Calculated properties

(10-1) Bi<sub>3</sub>SbTe<sub>6</sub> surface in P2<sub>1</sub>/m, terminated by Te over Bi, from the bulk band edges by HSE06 hybrid DFT => conduction band minimum below the vacuum level 4.41 eV
Te2SeO7 in Pmn21, (110) surface, ending in O over O and O, from the bulk band edges by HSE06 hybrid DFT => conduction band minimum below the vacuum level 3.64 eV